{"compound": "AgHg2InSe2S2", "space_group": "Fmm2", "method": "r2SCAN", "energy of mixing from AgHg2InS4 and AgHg2InSe4 in the I-42m structure [meV/atom]": 3.975}